Computed values

Pt3Zn4 in R-3m by SevenNet-l3i5 (machine-learned potential) → unit cell volume (hexagonal axes, 21 atoms) 338.3 Å³
luzonite-type InGa3P4 by DFT-PBE → cell volume V 179.9 Å³, number of formula units Z 1
GaY5N6 in P-6m2 by PET-OMat-S (machine-learned potential) → volume of the conventional unit cell 198.0 Å³, number of formula units Z 1
Sc6AlN7 in C2/m, #12 by DFT-PBEsol → unit cell volume 301.6 Å³, number of atoms in the cell 28
Kr in Im-3m, #229 by vdW-DF3-opt1 → unit cell volume 86.07 Å³, number of atoms in the cell 2
La2PtSe in R-3m by DFT (r2SCAN) → unit cell volume (hexagonal axes, 12 atoms) 343.9 Å³
NaLa10Ru6Rh4Si8O in Amm2, #38 by DFT (r2SCAN) → cell volume 1335 Å³, number of atoms in the cell 60
TcPdO4 in P21/c, #14 by DFT (r2SCAN) → unit cell volume 130.8 Å³, number of atoms in the cell 12, volume per atom 10.90 Å³
MgAu2Sn in Fm-3m, #225 by DFT-PBEsol → volume of the conventional unit cell 304.7 Å³, number of atoms in the cell 16
Pt2PdSi in Fmmm by hybrid DFT (HSE06) → unit cell volume (32 atoms) 460.1 Å³
K2CN2 in P63mc by DFT (r2SCAN) → volume of the unit cell 198.1 Å³, number of atoms in the cell 10
Ti2O2N in P-3m1, #164 by r2SCAN+rVV10 → unit-cell volume (5 atoms) 52.25 Å³
MoCo2B4 in Immm, #71 by PET-OMat-S (machine-learned potential) → conventional cell volume (Z = 2) 115.3 Å³, volume per atom 8.234 Å³
Nb2IrPd in P4/mmm, #123 by r2SCAN+rVV10 → conventional cell volume 63.38 Å³, number of atoms in the cell 4
simple hexagonal Sn by DFT-PBE → unit cell volume 28.16 Å³, number of atoms in the cell 1
MgZr4Cu in P4/mmm, #123 by hybrid DFT (HSE06) → volume of the conventional unit cell (Z = 1) 129.7 Å³